DFT results

Ta2PtSe2S4 (C2/m) | r2SCAN+rVV10 | energy above the ground-state hull: 22 meV/atom | crystal binding energy relative to isolated atoms: 5.43 eV per atom | electronic DOS g(EF): 0.13 per eV per atom | unenhanced Sommerfeld coefficient γ: 2.70 mJ/(mol K²) | density ρ: 7.64 g/cm^3 | spin-orbit-corrected formation energy per atom: -0.922 eV per atom
CrSbO5 (C2/c) | r2SCAN+U | entropy of lattice vibrations at 50 K: 9.1 J/(mol K) | entropy of lattice vibrations at 100 K: 31.5 J/(mol K) | entropy of lattice vibrations at 200 K: 82.6 J/(mol K) | entropy of lattice vibrations at 298 K: 127.4 J/(mol K) | entropy of lattice vibrations at 600 K: 227.5 J/(mol K) | entropy of lattice vibrations at 1000 K: 311.5 J/(mol K)
Li6CoO4 (P42/nmc) | r2SCAN+U | entropy of lattice vibrations at 50 K: 3 J/(mol K) | entropy of lattice vibrations at 100 K: 22 J/(mol K) | entropy of lattice vibrations at 200 K: 88 J/(mol K) | entropy of lattice vibrations at 298 K: 157 J/(mol K) | entropy of lattice vibrations at 600 K: 317 J/(mol K) | entropy of lattice vibrations at 1000 K: 450 J/(mol K)
YNiIr2B2 (Cmmm) | r2SCAN | energy above the ground-state hull: 27 meV/atom | crystal binding energy relative to isolated atoms: 6.60 eV per atom | electronic DOS g(EF): 0.30 per eV per atom | unenhanced Sommerfeld coefficient γ: 4.26 mJ/(mol K²) | density ρ: 12.19 g/cm^3 | spin-orbit-corrected formation energy per atom: -0.688 eV per atom
Sc5Sb (P-62m) | r2SCAN | energy above the ground-state hull: 119 meV/atom | crystal binding energy relative to isolated atoms: 4.11 eV per atom | electronic DOS g(EF): 0.77 per eV per atom | unenhanced Sommerfeld coefficient γ: 10.92 mJ/(mol K²) | density ρ: 4.11 g/cm^3 | spin-orbit-corrected formation energy per atom: -0.330 eV per atom
Au5Sn:In (2 In_Sn per 4 Sn sites) | r2SCAN | volume change relative to the constituent elements: -4.55 % | formation enthalpy: -0.0606 eV/atom | formation energy relative to competing phases: 0.019 eV/atom
Y3CuAl3Si2 (P-62m) | r2SCAN | energy above the ground-state hull: 4 meV/atom | crystal binding energy relative to isolated atoms: 4.72 eV per atom | electronic DOS g(EF): 0.38 per eV per atom | unenhanced Sommerfeld coefficient γ: 8.01 mJ/(mol K²) | density ρ: 4.50 g/cm^3
Ba5Ta4O15 (P-3m1) | r2SCAN | entropy of lattice vibrations at 50 K: 53 J/(mol K) | entropy of lattice vibrations at 100 K: 175 J/(mol K) | entropy of lattice vibrations at 200 K: 403 J/(mol K) | entropy of lattice vibrations at 298 K: 581 J/(mol K) | entropy of lattice vibrations at 600 K: 950 J/(mol K) | entropy of lattice vibrations at 1000 K: 1243 J/(mol K)
Ca3Cu4Sn4 (C2/m) | r2SCAN | energy above the ground-state hull: 46 meV/atom | crystal binding energy relative to isolated atoms: 3.55 eV per atom | electronic DOS g(EF): 0.45 per eV per atom | unenhanced Sommerfeld coefficient γ: 11.6 mJ/(mol K²) | density ρ: 5.65 g/cm^3 | spin-orbit-corrected formation energy per atom: -0.383 eV per atom
CaRh2GaSi (I4mm), at p = 10 GPa | PBEsol+DMFT | electronic heat capacity coefficient: 4.475 mJ/(mol K²)
NbV3O8 (Cm) | r2SCAN+U | Cv(50 K): 22 J/(mol K) | Cv(100 K): 78 J/(mol K) | Cv(200 K): 170 J/(mol K) | Cv(298 K): 221 J/(mol K) | Cv(600 K): 274 J/(mol K) | Cv(1000 K): 289 J/(mol K)
Y2MgPt4Al3 (P-4m2) | r2SCAN | energy above the ground-state hull: 45 meV/atom | crystal binding energy relative to isolated atoms: 5.47 eV per atom | electronic DOS g(EF): 0.47 per eV per atom | unenhanced Sommerfeld coefficient γ: 11.1 mJ/(mol K²) | density ρ: 9.53 g/cm^3 | spin-orbit-corrected formation energy per atom: -1.114 eV per atom